First-principles data

1. RhPdZnSn [I-4m2]: r²SCAN unscreened Drude plasma energy 6.43 eV, minimum Drude plasma frequency over polarization directions 5.41 eV, lowest plasmon frequency 15.32 eV, localised surface plasmon Q factor (−ε_1/ε_2) for 633 nm light 0.06, fraction of incident sunlight absorbed by an opaque specimen 41 %, daylight transmittance of a 10 nm film 40 %
2. Ho2PdGe6 [Amm2]: r²SCAN unscreened Drude plasma energy 4.15 eV, minimum Drude plasma frequency over polarization directions 2.47 eV, lowest plasmon frequency 15.76 eV, localised surface plasmon Q factor (−ε_1/ε_2) for 633 nm light 0.12, fraction of incident sunlight absorbed by an opaque specimen 38 %, daylight transmittance of a 10 nm film 22 %
3. WMo9 [P4/mmm]: r²SCAN unscreened Drude plasma energy 7.94 eV, minimum Drude plasma frequency over polarization directions 7.68 eV, lowest plasmon frequency 11.02 eV, fraction of incident sunlight absorbed by an opaque specimen 34 %, daylight transmittance of a 10 nm film 14 %, spectral width of the indefinite-permittivity range 0.00 eV
4. Al2ZnTi [P4/mmm]: r²SCAN unscreened Drude plasma energy 5.13 eV, minimum Drude plasma frequency over polarization directions 5.00 eV, lowest plasmon frequency 16.08 eV, fraction of incident sunlight absorbed by an opaque specimen 47 %, daylight transmittance of a 10 nm film 19 %, spectral width of the indefinite-permittivity range 0.00 eV
5. barium bismuth oxide [C2/m]: r²SCAN unscreened Drude plasma energy 2.31 eV, minimum Drude plasma frequency over polarization directions 0.17 eV, lowest plasmon frequency 1.49 eV, interband transition threshold 0.66 eV, width of the transparency window above the plasmon 0.00 eV, fraction of incident sunlight absorbed by an opaque specimen 74 %
6. Pd2CaAs [Pnma]: r²SCAN unscreened Drude plasma energy 2.57 eV, minimum Drude plasma frequency over polarization directions 1.88 eV, lowest plasmon frequency 12.51 eV, fraction of incident sunlight absorbed by an opaque specimen 53 %, daylight transmittance of a 10 nm film 32 %, spectral width of the indefinite-permittivity range 0.00 eV
7. Er5Si3C [P63/mcm]: r²SCAN unscreened Drude plasma energy 2.10 eV, minimum Drude plasma frequency over polarization directions 1.29 eV, lowest plasmon frequency 15.30 eV, fraction of incident sunlight absorbed by an opaque specimen 52 %, daylight transmittance of a 10 nm film 28 %, spectral width of the indefinite-permittivity range 0.00 eV
8. Al3Rh2Sr [Cmcm]: r²SCAN unscreened Drude plasma energy 3.49 eV, minimum Drude plasma frequency over polarization directions 3.12 eV, lowest plasmon frequency 14.19 eV, localised surface plasmon Q factor (−ε_1/ε_2) for 633 nm light 0.62, fraction of incident sunlight absorbed by an opaque specimen 41 %, daylight transmittance of a 10 nm film 41 %
9. Pb4BaK [F-43m]: r²SCAN unscreened Drude plasma energy 6.26 eV, lowest plasmon frequency 10.36 eV, localised surface plasmon Q factor (−ε_1/ε_2) for 633 nm light 2.0, fraction of incident sunlight absorbed by an opaque specimen 23 %, daylight transmittance of a 10 nm film 52 %, absorptive part ε_2 of the interband dielectric function averaged from 800 to 2500 nm 20
10. Ag2Mg3Sc [Pmc21]: r²SCAN unscreened Drude plasma energy 3.51 eV, minimum Drude plasma frequency over polarization directions 2.61 eV, lowest plasmon frequency 11.23 eV, localised surface plasmon Q factor (−ε_1/ε_2) for 633 nm light 0.78, fraction of incident sunlight absorbed by an opaque specimen 29 %, daylight transmittance of a 10 nm film 25 %
11. Al2ZnY2 [Immm]: r²SCAN unscreened Drude plasma energy 3.87 eV, minimum Drude plasma frequency over polarization directions 2.42 eV, lowest plasmon frequency 13.41 eV, localised surface plasmon Q factor (−ε_1/ε_2) for 633 nm light 0.22, fraction of incident sunlight absorbed by an opaque specimen 45 %, daylight transmittance of a 10 nm film 33 %
12. In2HfMg [P4/mmm]: r²SCAN unscreened Drude plasma energy 4.78 eV, minimum Drude plasma frequency over polarization directions 4.63 eV, lowest plasmon frequency 13.36 eV, fraction of incident sunlight absorbed by an opaque specimen 38 %, daylight transmittance of a 10 nm film 14 %, spectral width of the indefinite-permittivity range 0.00 eV